Y2AgAu6 in C2/m by DFT (r2SCAN) → energy above hull 99 meV/atom, cohesive energy 4.09 eV/atom, states at Fermi level 0.44 per eV per atom, unenhanced Sommerfeld coefficient 9.36 mJ/(mol K²), density 13.5 g/cm³, formation energy with spin-orbit coupling -0.573 eV/atom
Sr2RhIr in #38 by DFT (r2SCAN) → energy above hull 28 meV/atom, cohesive energy 4.31 eV/atom, states at Fermi level 0.48 per eV per atom, unenhanced Sommerfeld coefficient 4.52 mJ/(mol K²), density 7.05 g/cm³, formation energy with spin-orbit coupling -0.264 eV/atom
Ca2Pd6P3 in P-62m by DFT (r2SCAN) → energy above hull 14 meV/atom, cohesive energy 4.40 eV/atom, states at Fermi level 0.24 per eV per atom, unenhanced Sommerfeld coefficient 6.3 mJ/(mol K²), density 7.12 g/cm³
CuMnSbS4 in Imma by DFT (r2SCAN) → energy above hull 43 meV/atom, cohesive energy 3.57 eV/atom, states at Fermi level 0.37 per eV per atom, unenhanced Sommerfeld coefficient 6.16 mJ/(mol K²), density 4.45 g/cm³, formation energy with spin-orbit coupling -0.500 eV/atom
LiSmGe2 in #62 by DFT (r2SCAN) → energy above hull 0.0 meV/atom, states at Fermi level 0.31 per eV per atom, unenhanced Sommerfeld coefficient 2.96 mJ/(mol K²), density 6.25 g/cm³
Ti2NbSi in #63 by DFT (r2SCAN) → energy above hull 26 meV/atom, cohesive energy 5.63 eV/atom, states at Fermi level 0.66 per eV per atom, unenhanced Sommerfeld coefficient 6.28 mJ/(mol K²), density 5.52 g/cm³
Sc3Ru2PtGa3 in P-62m by DFT (r2SCAN) → energy above hull 76 meV/atom, cohesive energy 5.07 eV/atom, states at Fermi level 0.60 per eV per atom, unenhanced Sommerfeld coefficient 12.69 mJ/(mol K²), density 8.11 g/cm³, formation energy with spin-orbit coupling -0.751 eV/atom
Ti2ZnGa3 in #65 by DFT (r2SCAN) → energy above hull 0.0 meV/atom, cohesive energy 3.69 eV/atom, states at Fermi level 0.42 per eV per atom, unenhanced Sommerfeld coefficient 5.94 mJ/(mol K²), density 6.76 g/cm³